Calculations on MoTl$_3$F$_6$ (space group C2/m) with DFT-r2SCAN yield an E$_f$ of -2.22 eV per atom.
Calculations on perovskite AlTi$_3$C with DFT-HSE06 (remark: doubtful: it includes the strain energy of another functional's geometry) yield an E$_f$ of -0.69 eV per atom.